La2Rh5SnB2 (space group P4/mbm) / r2SCAN meta-GGA / R(450 nm) 44 % / R(550 nm) 45 % / R(633 nm) 42 % / R(650 nm) 42 %
Zn3Al9S16 (space group R3m) / r2SCAN meta-GGA / R(450 nm) 19 % / R(550 nm) 16 % / R(633 nm) 14 % / R(650 nm) 13 %